Simulation summary

formula, space group, case, functional, migration barrier in all three directions [eV]
Cr3Si, Pm-3n, "Cr migration by the vacancy mechanism, path: the easiest that leads in all three directions", r2SCAN on a learned potential's paths, 2.84